Computed values

When Al4Ni5Ta (P4/mmm) is calculated with r2SCAN, the E_f is -0.58 eV per atom.
When Ni6PdPt3 (P2_1/m) is calculated with r2SCAN, the E_f is -0.05 eV per atom.
We ran r2SCAN+rVV10 on C3H9Cl3GaOP (Cc) and found that its E_f is -0.70 eV per atom.
When Be2Cu2Ni (I4/mmm) is calculated with r2SCAN, the E_f is -0.23 eV per atom.
We ran r2SCAN on BaO3Te (R3c) and found that its E_f is -2.05 eV per atom.
When PdAu2Sn4 (R-3m) is calculated with vdW-DF-C09, the E_f is -0.19 eV per atom.
We ran r2SCAN on Be2CdO3 (P-42_1m) and found that its E_f is -2.35 eV per atom.
We ran PET-OMat-S (machine-learned potential) on C2Ta2VW (Pm) and found that its E_f is -0.47 eV per atom.
When Cu2MnO5 (P-1) is calculated with r2SCAN+U, the E_f is -0.96 eV per atom.
When ordered Cs0.5K0.5MgBi (P4mm) is calculated with r2SCAN+rVV10, the E_f is -0.62 eV per atom.
We ran r2SCAN on Fr3GaF6 (Fm-3m) and found that its E_f is -2.98 eV per atom.
When C2H6Mg (P2_1/c) is calculated with vdW-DF3-opt2, the E_f is -0.11 eV per atom.